Computed values

LaFe2Al2B (P4/mmm)
functional: r²SCAN
unit cell volume: 95.40 Å³
number of atoms in the cell: 6

Al2PAs (R3m)
functional: PBE+D3(BJ)
unit cell volume (hexagonal axes): 258.3 Å³
number of formula units Z: 3

TlHg2AlCl4 (P1)
functional: r²SCAN+rVV10
unit cell volume (8 atoms): 227.4 Å³

Rb3NbSe3Te (Cmc2_1)
functional: r²SCAN
unit cell volume: 1227 Å³
number of atoms in the cell: 32

MgRhZn (Pm)
functional: HISS
unit cell volume (Z = 2): 88.82 Å³

orpiment (As2S3)
functional: MACE-MPA-0+D3(BJ) (machine-learned potential)
remark: doubtful: it relaxed to a cell whose proportions differ from the given one's by over 8%
unit cell volume: 450.0 Å³
number of formula units Z: 4
volume per atom: 22.50 Å³

TlInZrBr6 (R3)
functional: r²SCAN+rVV10
unit cell volume (hexagonal axes): 860.6 Å³
number of atoms in the cell: 27
volume per atom: 31.88 Å³

Sr3VO5 (Imma)
functional: r²SCAN+U
unit cell volume: 609.1 Å³
number of formula units Z: 4